Computed values

[r2SCAN+rVV10, with independent particles] Cu2HgSnTe2Se2 (C2): film's extinction coefficient k at 365 nm = 1.60, film's refractive index n at 365 nm = 3.08
[r2SCAN+rVV10, with independent particles] Sc5Pt3 (P63/mcm): film's extinction coefficient k at 365 nm = 2.00, film's refractive index n at 365 nm = 2.75